Computed values

CoCaNaF<sub>6</sub> [P321, #150] / r²SCAN+U / volume: 13.6 Å³ per atom
SrMgFe(PO4)2 [P-1] / r²SCAN+U / largest spin magnetic moment in an atom-centered sphere: 3.39 μB
Y3Pd2In [P4/mmm] / r2SCAN / reflectance trough wavelength: 650 nm / reflectance at the local minimum of the reflection spectrum: 47 %
CuSc<sub>3</sub> [Pm-3m, #221] / r2SCAN / theoretical density: 4.033 g/cm³ / average distance from each atom to its closest neighbor: 3.068 angstrom / unit-cell parameter a: 4.339 angstrom / average Sc-site bond length (12 nearest neighbors): 3.068 angstrom